Nb₂AlC (R3̄m)
functional: AM05
volume of the unit cell (hexagonal axes, 12 atoms): 175.7 Å³

CaC₂-I
functional: SevenNet-l3i5 (machine-learned potential)
volume of the unit cell (6 atoms): 97.04 Å³

delafossite PdCoO2 (R-3m)
functional: MACE-MPA-0 (machine-learned potential)
volume of the unit cell (hexagonal axes, Z = 3): 131.9 Å³

NiPtSi (P6̄2m)
functional: MACE-MPA-0 (machine-learned potential)
volume of the unit cell (Z = 3): 119.6 Å³

Hf₂ZrPd₄As₄ (Pm)
functional: r²SCAN
volume of the unit cell: 198.3 Å³
number of formula units Z: 1

VN (R3̄m)
functional: PBE
volume of the unit cell (hexagonal axes): 155.3 Å³
number of atoms in the cell: 18

Mo₂VTe₆ (C2/m)
functional: rev-vdW-DF2
volume of the unit cell (18 atoms): 464.9 Å³

MgCdSeS (Cc)
functional: r²SCAN
volume of the unit cell: 410.7 Å³
number of atoms in the cell: 16